Calculated properties

rhombohedral MgCd₃S₂Se₂ (space group R3m) by r2SCAN -> frequency of the lowest Γ-point optical mode (negative values denote imaginary frequencies) 29.06 1/cm
monoclinic MnCrF₅ (space group C2/c) by r2SCAN+U shifted to the HSE06 gap -> direct optical absorption onset E_onset at 1 μm⁻¹ 4.00 eV, calculated absorption onset relative to the band gap 0.26 eV, direct optical absorption onset E_onset at 10 μm⁻¹ 4.86 eV, direct-transition absorption coefficient α(589 nm) 0.00 per μm, ideal PCE at 0.5 μm absorber thickness (direct transitions only) 0.1 %
monoclinic Cs₄AuAgAs₂ (space group C2/m) by r2SCAN (remark: doubtful) -> static dielectric constant ε_0 12.0
CaBe2PAs (space group I4mm), on the lattice of SrBe2PAs by HSE06 -> calculated E_g (direct) 1.496 eV
monoclinic HI₃ (space group P2₁/m) by r2SCAN+D3(BJ) -> E_f -0.21 eV per atom
monoclinic Fe₂PoCl₈ (space group C2/m) by r2SCAN+U+rVV10 -> E_f -0.92 eV per atom
orthorhombic BaY₂O₄ (space group Cmcm), at 600 K by r2SCAN -> single-grain lattice thermal conductivity κ_l (a axis, 100 nm grain) 4.1 W/(m K), b-axis κ_ph within one 100 nm crystallite 2.0 W/(m K), lattice contribution to the thermal conductivity along c within one grain of size 100 nm 2.2 W/(m K)
rhombohedral Sc₂Fe₃Al (space group R-3m) by r2SCAN -> V_zz(Al) -1.56 ×10²¹ V/m², Al quadrupolar asymmetry parameter η_Q 0.00, size of the Al NMR quadrupolar coupling C_Q 5.54 MHz, highest-frequency Al NQR line 1.66 MHz
tetragonal Fr₂NbIBr₅ (space group I4mm) by r2SCAN+rVV10 -> E_hull 5 meV per atom, crystallographic density D_x 5.35 g/cm^3, ΔE_f with SOC -1.488 eV per atom
AcAuZn (space group P63/mmc) by r2SCAN -> E_f -0.71 eV per atom
monoclinic C₄H₄N₂ (space group P2₁/c) by r2SCAN+rVV10 shifted to the HSE06 gap -> refractive index n (λ → ∞) 1.73, high-frequency dielectric constant 3.00, n(589 nm) 1.77, static electronic birefringence 0.279, birefringence (λ = 589 nm) 0.302, Abbe number 29
SmUO4 (space group R-3m) by r2SCAN+U (remark: 4f levels left out) -> calculated smallest direct gap 1.53 eV, calculated band-gap energy (incl. SOC) 1.14 eV
tetragonal FePdBr₄ (space group I-4) by r2SCAN+U+rVV10 -> largest magnetic moment from the spin density integrated over an atomic sphere 3.56 μ_B
TaV2MoO6 (space group R3), +0.8% biaxial strain in the (0001) plane by r2SCAN (remark: doubtful: the cells may differ in a second way, such as a distortion that only some of them made, so their differences needn't come from the stated change) -> net magnetic moment μ 0.50 μB per atom
monoclinic Ti₈ZnSb₂ (space group C2/m) by r2SCAN -> a 14.94 Å, length of lattice vector b 4.016 Å, lattice constant c 6.940 Å, crystallographic density D_x 5.925 g/cm^3, mean NN distance 2.773 Å, interaxial angle β in the conventional cell 111.4 deg
Ba4AsO (space group Cm) by r2SCAN+rVV10 -> exfoliation energy (E_exf) 36.1 meV Å⁻², energy per atom required to isolate a layer from the bulk 180 meV per atom, Fermi-level DOS of the isolated layer 0.37 per eV per atom, vacuum level difference between the two sides of the monolayer 0.42 eV, single-layer total magnetization 0.33 μB per formula unit
CsLiZnS2 (space group I-4m2) by MACE-MPA-0+D3(BJ) (machine-learned potential) -> E_f -1.25 eV per atom
trigonal MgSn₂O₃ (space group P3m1) by HISS -> calculated E_g (direct) 2.529 eV
glassy Ge₂₃As₄₂Te₃₅ by r2SCAN with HSE06's shift (remark: a learned potential made the glass; this method failed a lab check: Tauc gap, between like materials) -> calculated Tauc gap 0.624 eV
tetragonal Li₂CeNdO₂Te₂ (space group P4mm) by r2SCAN shifted to the HSE06 gap -> refractive index n (λ → ∞) 2.23, high-frequency dielectric constant 4.96, n(589 nm) 2.30, static electronic birefringence 0.073, birefringence (λ = 589 nm) 0.087, direct optical absorption onset E_onset at 1 μm⁻¹ 2.85 eV
NiCuSb2 (space group P-3m1) by r2SCAN -> average vacancy-set energy 0.83 eV
cubic LaScGa₂ (space group Fm-3m) by r2SCAN -> real relative permittivity (n² − k²) at 633 nm -4.7, ε_2 at 633 nm 27
tetragonal ZrO₂, -1% uniaxial strain along [001] by MS-B86bl -> E_strained − E_unstrained 1.036 meV per atom, σ (uniaxial, tension positive) -2.443 GPa
monoclinic SrCa₂F₇ (space group Cm) by r2SCAN -> K/G 2.20, longitudinal sound velocity 5.84 km s⁻¹, shear-wave speed c_s 3.11 km s⁻¹, Debye velocity 3.47 km s⁻¹, Debye temperature θ_D 436 K, minimum lattice thermal conductivity κ_min 1.2 W/(m K)